{"compound": "Mn1 Pd3 S4", "space_group": "P4₂/m", "method": "PBEsol", "near-Fermi-level density of states (DOS, window half-width ≈ 0.4 eV) [states/eV per atom]": 0.446, "spin polarization near EF [%]": -41.31, "largest atomic spin magnetic moment [μB]": 3.511}
{"compound": "Cu1 Mn1 Zr2", "space_group": "Immm", "system": "biaxially strained by +3% in the (001) plane", "method": "optB88-vdW", "near-Fermi-level density of states (DOS, window half-width ≈ 0.4 eV) [states/eV per atom]": 0.944}
{"compound": "Hf3 N6 Nb1 Ta2", "space_group": "P3m1", "method": "r²SCAN", "near-Fermi-level density of states (DOS, window half-width ≈ 0.4 eV) [states/eV per atom]": 0.277}
{"compound": "Au1 Pd1 Ti2 Zr2", "space_group": "I-4m2", "method": "PBEsol", "near-Fermi-level density of states (DOS, window half-width ≈ 0.4 eV) [states/eV per atom]": 0.764, "G_Hill [GPa]": 41.17, "VRH-averaged elastic modulus E [GPa]": 112.4, "maximum phonon frequency at Γ (simulation cell) [1/cm]": 259.7, "energy relative to the composition-weighted average of Zr₄PdAu and Ti₄PdAu in their P4/mmm forms [meV per atom]": 38.26, "Poisson's ratio (Hill)": 0.365}
{"compound": "Cu1 Ni3 Sb1 Sn2", "space_group": "Cm", "method": "r²SCAN", "near-Fermi-level density of states (DOS, window half-width ≈ 0.4 eV) [states/eV per atom]": 0.435}
{"compound": "As1 Mo2 S2", "space_group": "P-1", "method": "r2SCAN+D3(BJ)-ATM", "near-Fermi-level density of states (DOS, window half-width ≈ 0.4 eV) [states/eV per atom]": 0.347}
{"compound": "S1 Sc2 Se3 Y2", "space_group": "Pm", "method": "SCAN", "near-Fermi-level density of states (DOS, window half-width ≈ 0.4 eV) [states/eV per atom]": 0.361}
{"compound": "Mo1 Nb1 S8 V2", "space_group": "Imm2", "system": "Hf replacing vanadium, 1 out of 4", "method": "r2SCAN+D3(BJ)", "near-Fermi-level density of states (DOS, window half-width ≈ 0.4 eV) [states/eV per atom]": 0.420, "spin polarization near EF [%]": 30.17, "cell spin magnetic moment [μB]": 3.12, "largest atomic spin magnetic moment [μB]": 1.099}
{"compound": "Cd1 In2 Pd9", "space_group": "P-3m1", "method": "HSE06", "near-Fermi-level density of states (DOS, window half-width ≈ 0.4 eV) [states/eV per atom]": 0.575, "maximum phonon frequency at Γ (simulation cell) [1/cm]": 193.2, "energy relative to the composition-weighted average of Pd₃In and Pd₃Cd in their Pm-3m forms [meV per atom]": -1.478}
{"compound": "Ga2SbAs", "space_group": "P3m1", "system": "1 + 1 superlattice", "method": "r²SCAN", "near-Fermi-level density of states (DOS, window half-width ≈ 0.4 eV) [states/eV per atom]": 0.035}
{"compound": "V3 W5", "space_group": "Im-3m", "system": "Nb replacing vanadium, 1 out of 12", "method": "PBEsol", "near-Fermi-level density of states (DOS, window half-width ≈ 0.4 eV) [states/eV per atom]": 0.613}
{"compound": "C3 Nb2 Ti1", "space_group": "C2/m", "system": "neutral C-site vacancy (site 1 of 2), supercell of 36 atoms", "method": "r2SCAN+SOC", "near-Fermi-level density of states (DOS, window half-width ≈ 0.4 eV) [states/eV per atom]": 0.298}
{"compound": "MnP-type ruthenium monophosphide", "method": "LAK", "near-Fermi-level density of states (DOS, window half-width ≈ 0.4 eV) [states/eV per atom]": 0.411}
{"compound": "Hf1 S3 Sn1 Te1", "space_group": "P3m1", "system": "Cl replacing S (site 1 of 3), 1 out of 12", "method": "optB88-vdW", "near-Fermi-level density of states (DOS, window half-width ≈ 0.4 eV) [states/eV per atom]": 0.425}
{"compound": "Ag1 Au4", "space_group": "C2/m", "system": "In replacing Au, 1 out of 24", "method": "HSEsol", "near-Fermi-level density of states (DOS, window half-width ≈ 0.4 eV) [states/eV per atom]": 0.233}
{"compound": "S4 Se4 Sn3 Ta1", "space_group": "P2/m", "system": "Te replacing S (next to 2 Sn and 1 Ta), 1 out of 8", "method": "r2SCAN+SOC", "near-Fermi-level density of states (DOS, window half-width ≈ 0.4 eV) [states/eV per atom]": 0.190}